Computed values

compound & space group & functional & result \\
\hline
AlNbCl$_8$ & Cmcm & r²SCAN+rVV10 & electrons per atom (filled shells, Al 3p) 1.5; electrons per atom (filled shells, Nb 4d) 3.5; electrons per atom (filled shells, Cl 3p) 5.3; band centre from the valence band top (filled shells, Cl 3p) -1.81 eV \\
BaCuAs2O7 & P21/c & r²SCAN+U & electrons per atom (filled shells, Ba 5p) 5.9; band centre from the valence band top (filled shells, Ba 5p) -9.84 eV; electrons per atom (filled shells, Cu 3d) 9.2; band centre from the valence band top (filled shells, Cu 3d) -2.94 eV; electrons per atom (filled shells, As 4s) 0.5; band centre from the valence band top (filled shells, As 4s) -8.49 eV \\
Ba$_3$Au$_2$Sn$_4$ & C2/m & r²SCAN & electrons per atom (filled shells, Ba 5p) 6.0; band centre from the Fermi level (filled shells, Ba 5p) -13.85 eV; electrons per atom (filled shells, Au 5d) 9.7; band centre from the Fermi level (filled shells, Au 5d) -4.52 eV; electrons per atom (filled shells, Sn 5s) 1.6; band centre from the Fermi level (filled shells, Sn 5s) -7.20 eV \\
Ir$_7$Pt & Fm$\bar{3}$m & r²SCAN & electrons per atom (filled shells, Ir 5d) 7.8; band centre from the Fermi level (filled shells, Ir 5d) -3.89 eV; electrons per atom (filled shells, Pt 5d) 8.7; band centre from the Fermi level (filled shells, Pt 5d) -4.75 eV \\
BaAg$_2$VSeS$_3$ & P1 & r²SCAN & electrons per atom (filled shells, Ag 4d) 9.8; band centre from the Fermi level (filled shells, Ag 4d) -4.26 eV; electrons per atom (filled shells, Ba 5p) 6.0; band centre from the Fermi level (filled shells, Ba 5p) -13.43 eV; electrons per atom (filled shells, V 3d) 3.6; band centre from the Fermi level (filled shells, V 3d) -2.81 eV \\
Zr2Pd9Te & P4/mmm & r²SCAN & electrons per atom (filled shells, Te 5p) 4.1; band centre from the Fermi level (filled shells, Te 5p) -4.50 eV \\
Sr$_3$Rh$_4$Cu$_2$ & C2/m & r²SCAN & electrons per atom (filled shells, Rh 4d) 8.6; band centre from the Fermi level (filled shells, Rh 4d) -2.25 eV; electrons per atom (filled shells, Cu 3d) 9.8; band centre from the Fermi level (filled shells, Cu 3d) -2.61 eV \\
Zr$_2$Fe$_3$Ni & P6$_3$/mmc & r²SCAN & electrons per atom (filled shells, Zr 4d) 3.2; band centre from the Fermi level (filled shells, Zr 4d) -2.12 eV; electrons per atom (filled shells, Fe 3d) 6.8; band centre from the Fermi level (filled shells, Fe 3d) -2.43 eV; electrons per atom (filled shells, Ni 3d) 8.8; band centre from the Fermi level (filled shells, Ni 3d) -2.17 eV \\
Rb2Sc2PaTe6 & C2/m & r²SCAN+rVV10 & electrons per atom (filled shells, Rb 4p) 6.0; band centre from the valence band top (filled shells, Rb 4p) -12.11 eV; electrons per atom (filled shells, Sc 3d) 1.6; electrons per atom (filled shells, Pa 6d) 2.5; electrons per atom (filled shells, Pa 5f) 1.8; band centre from the valence band top (filled shells, Pa 5f) -0.73 eV \\
AlTi$_4$N$_3$ & P6$_3$/mmc & r²SCAN & electrons per atom (filled shells, Al 3p) 2.3; band centre from the Fermi level (filled shells, Al 3p) -3.03 eV; electrons per atom (filled shells, Ti 3d) 2.6; band centre from the Fermi level (filled shells, Ti 3d) -3.24 eV; electrons per atom (filled shells, N 2p) 4.2; band centre from the Fermi level (filled shells, N 2p) -5.61 eV \\
Y$_2$WCrSi$_2$C & Cm & r²SCAN & electrons per atom (filled shells, Y 4d) 2.1; electrons per atom (filled shells, W 5d) 5.0; band centre from the Fermi level (filled shells, W 5d) -2.82 eV; electrons per atom (filled shells, Cr 3d) 5.1; band centre from the Fermi level (filled shells, Cr 3d) -2.04 eV; electrons per atom (filled shells, Si 3p) 3.0 \\
Pd$_2$GaSb & P2$_1$/c & r²SCAN & electrons per atom (filled shells, Sb 5s) 1.6; band centre from the Fermi level (filled shells, Sb 5s) -9.75 eV; electrons per atom (filled shells, Sb 5p) 3.2; band centre from the Fermi level (filled shells, Sb 5p) -3.97 eV \\
C$_{14}$H$_{20}$N$_2$O$_2$S & P$\bar{1}$ & r²SCAN+rVV10 & electrons per atom (filled shells, C 2p) 3.0; band centre from the valence band top (filled shells, C 2p) -4.64 eV; electrons per atom (filled shells, H 1s) 0.7; band centre from the valence band top (filled shells, H 1s) -5.50 eV; electrons per atom (filled shells, O 2p) 4.8; band centre from the valence band top (filled shells, O 2p) -3.21 eV \\
Ta$_6$W$_5$Ir & Immm & r²SCAN & electrons per atom (filled shells, Ta 5d) 4.0; band centre from the Fermi level (filled shells, Ta 5d) -2.51 eV; electrons per atom (filled shells, W 5d) 5.0; band centre from the Fermi level (filled shells, W 5d) -2.22 eV; electrons per atom (filled shells, Ir 5d) 7.8; band centre from the Fermi level (filled shells, Ir 5d) -3.82 eV \\
La$_2$In$_5$Ge & Pbam & r²SCAN & electrons per atom (filled shells, La 5d) 2.5; band centre from the Fermi level (filled shells, La 5d) -2.24 eV; electrons per atom (filled shells, La 4f) 0.1; band centre from the Fermi level (filled shells, La 4f) -1.18 eV; electrons per atom (filled shells, In 5s) 1.2; band centre from the Fermi level (filled shells, In 5s) -5.15 eV \\
LaPt$_3$Si & P4mm & r²SCAN & electrons per atom (filled shells, La 5d) 2.1; band centre from the Fermi level (filled shells, La 5d) -3.48 eV; electrons per atom (filled shells, La 4f) 0.2; band centre from the Fermi level (filled shells, La 4f) -2.63 eV; electrons per atom (filled shells, Pt 5d) 9.0; band centre from the Fermi level (filled shells, Pt 5d) -3.80 eV \\
Sr$_2$CuH$_6$ & I4/mmm & r²SCAN & electrons per atom (filled shells, Cu 3d) 9.6; band centre from the Fermi level (filled shells, Cu 3d) -3.74 eV; electrons per atom (filled shells, H 1s) 1.5; band centre from the Fermi level (filled shells, H 1s) -3.78 eV \\
Hf$_2$Zn$_2$Al & P4/mbm & r²SCAN & electrons per atom (filled shells, Hf 5d) 3.3; band centre from the Fermi level (filled shells, Hf 5d) -2.16 eV; electrons per atom (filled shells, Zn 3d) 9.9; band centre from the Fermi level (filled shells, Zn 3d) -7.73 eV; electrons per atom (filled shells, Al 3p) 3.0; band centre from the Fermi level (filled shells, Al 3p) -3.12 eV \\
Ba3Zn2Ga2 & C2/m & r²SCAN & electrons per atom (filled shells, Ga 4p) 3.1; band centre from the Fermi level (filled shells, Ga 4p) -1.53 eV \\
MgAg2Ga6 & P6/mmm & r²SCAN & electrons per atom (filled shells, Ag 4d) 9.8; band centre from the Fermi level (filled shells, Ag 4d) -5.06 eV; electrons per atom (filled shells, Ga 4s) 1.3; band centre from the Fermi level (filled shells, Ga 4s) -5.88 eV; electrons per atom (filled shells, Ga 4p) 2.2; band centre from the Fermi level (filled shells, Ga 4p) -3.99 eV \\
K$_2$Na$_2$ThSe$_4$ & C2/m & r²SCAN+rVV10 & electrons per atom (filled shells, K 3p) 6.0; band centre from the valence band top (filled shells, K 3p) -13.09 eV; electrons per atom (filled shells, Th 6d) 2.2; electrons per atom (filled shells, Th 5f) 0.6; band centre from the valence band top (filled shells, Th 5f) -0.70 eV; electrons per atom (filled shells, Se 4p) 5.0 \\
Ni3CuGa2 & P-3m1 & r²SCAN & electrons per atom (filled shells, Ga 4p) 2.6; band centre from the Fermi level (filled shells, Ga 4p) -4.43 eV \\
La$_3$Cu$_3$Au$_2$ & Cmcm & r²SCAN & electrons per atom (filled shells, La 5d) 2.3; band centre from the Fermi level (filled shells, La 5d) -2.22 eV; electrons per atom (filled shells, La 4f) 0.2; band centre from the Fermi level (filled shells, La 4f) -2.10 eV; electrons per atom (filled shells, Cu 3d) 9.7; band centre from the Fermi level (filled shells, Cu 3d) -2.93 eV \\
scheelite-type barium tungsten oxide & I4$_1$/a & r²SCAN & electrons per atom (filled shells, Ba 5p) 6.0; band centre from the valence band top (filled shells, Ba 5p) -9.60 eV; electrons per atom (filled shells, W 5d) 3.2; band centre from the valence band top (filled shells, W 5d) -3.20 eV; electrons per atom (filled shells, O 2p) 4.9; band centre from the valence band top (filled shells, O 2p) -1.66 eV \\